HoYNBr3 (C2/m) / r2SCAN+rVV10 / nearest neighbours (Ho–N): 2.21 Å / nearest neighbours (Y–N): 2.30 Å / nearest neighbours (Ho–Br): 2.86 Å / nearest neighbours (Y–Br): 2.93 Å
Sn2Sb2Te5 (P-3m1) / HSE06 hybrid DFT / calculated band gap: 0.00 eV